When monoclinic SSb$_4$SeTe$_4$ (space group Pm) is calculated with PBE+D3(BJ), the unit cell volume (10 atoms) is 291.2 Å³ and the volume per atom is 29.12 Å³. When triclinic As$_2$Cd$_2$GeP$_2$Si (space group P1) is calculated with HSE06, the unit cell volume is 185.5 Å³ and the number of formula units Z is 1. When cubic Rh$_2$TiZn (space group Fm-3m) is calculated with PET-OMAD-S (machine-learned potential), the unit cell volume is 217.4 Å³ and the number of atoms in the cell is 16. We ran r2SCAN on cubic Ge$_6$Rh$_7$Y$_4$ (space group Im-3m) and found that its unit cell volume (Z = 2) is 583.8 Å³.